{"formula": "Zn2Ni2Ca", "sg": "No. 139", "xc": "DFT (r2SCAN)", "B_0 [GPa]": 86}